Simulation summary

Task: estimate the DFT (r2SCAN) result for AlSnO3 in P-31m.
Answer: ideal strength under tension parallel to c 11.26 GPa